Computed values

PdTiTeO6 (P-31c), at 600 K
functional: DFT-r2SCAN
median mean free path of heat-carrying phonons: 23 nm
κ-weighted median phonon speed: 2.9 km/s
τ_median of heat-conducting phonons: 7.2 ps

FeInIrO6 (#163)
functional: r²SCAN+U
11 component of the elastic stiffness tensor in Voigt notation: 319 GPa
12 component of the elastic stiffness tensor in Voigt notation: 157 GPa
13 component of the elastic stiffness tensor in Voigt notation: 125 GPa
33 component of the elastic stiffness tensor in Voigt notation: 204 GPa
44 component of the elastic stiffness tensor in Voigt notation: 88.5 GPa
15 component of the elastic stiffness tensor in Voigt notation: -20.7 GPa

BaCa5O6 (#12), -1.5% (001) biaxial strain
functional: DFT-HSE06
first-shell Ca bond distance (max.): 2.489 Å
strain along the (001) plane normal: 0.942 %

Ti2ZnGa3 (#65)
functional: r²SCAN+DMFT at 600 K with a fixed double counting
relative DMFT spectral weight of the magnetic ions at the poorer gap edge (taken as 0 for no gap or a gap set by a wide band): 0.00 %